DFT results

Within r2SCAN+rVV10, Mn(SCN)2 (space group C2/m, No. 12) is found to have a cell volume V (Z = 2) of 243.6 Å³.
CsKCoCl4 (space group P21/m, No. 11) was studied in r2SCAN+U+rVV10, where its cell volume V equals 411.6 Å³, its number of formula units Z equals 2 and its volume per atom equals 29.40 Å³.
SrTiO (space group Ibam, No. 72) was studied in DFT (r2SCAN), where its cell volume V equals 2500 Å³ and its number of formula units Z equals 48.
NaLaTi2O6 (space group I-42m, No. 121) was studied in rev-vdW-DF2, where its cell volume V equals 231.9 Å³ and its number of formula units Z equals 2.
ordered CuGaS0.5Te1.5 (space group C2, No. 5) was studied in BLYP+U, where its cell volume V equals 444.9 Å³ and its number of atoms in the cell equals 16.
Pt2GeSi (space group Pmma, No. 51) was studied in DFT (r2SCAN), where its cell volume V equals 122.5 Å³ and its number of formula units Z equals 2.
Ba2TiSTe2Se (space group Immm, No. 71) was studied in DFT (r2SCAN), where its cell volume V (14 atoms) equals 430.8 Å³.
Within DFT (r2SCAN), Cd3AsAt3 (space group Amm2, No. 38) is found to have a cell volume V of 554.5 Å³ and a number of atoms in the cell of 14.
SrNbO3 (space group R-3c, No. 167) was studied in SevenNet-0 (machine-learned potential), where its cell volume V (hexagonal axes, Z = 6) equals 407.4 Å³.
Within WC, Mg2AuInSe4 (space group Cm, No. 8) is found to have a cell volume V (Z = 2) of 430.1 Å³.
Li2TiO3 (space group Pmmn, No. 59) was studied in hybrid DFT (HSE06), where its cell volume V (12 atoms) equals 103.1 Å³.
Within HSE06+D3(BJ), VNIF3 (space group P-1, No. 2) is found to have a cell volume V (Z = 2) of 222.7 Å³ and a volume per atom of 18.56 Å³.
Within DFT (PBEsol), ordered Mg0.5Cd0.5S (space group R3m, No. 160) is found to have a cell volume V (hexagonal axes) of 283.8 Å³, a number of atoms in the cell of 12 and a volume per atom of 23.65 Å³.
NaLiSe (space group F-43m, No. 216) was studied in rSCAN, where its cell volume V equals 269.6 Å³ and its number of atoms in the cell equals 12.
Within PET-MAD-S 1.6 (machine-learned potential), Ag2SrSnSe4 (space group I-42m) is found to have a cell volume V of 432.4 Å³, a number of formula units Z of 2 and a volume per atom of 27.03 Å³.
Mg14MnZn (space group P-6m2, No. 187) was studied in DFT (r2SCAN), where its cell volume V (Z = 1) equals 340.8 Å³.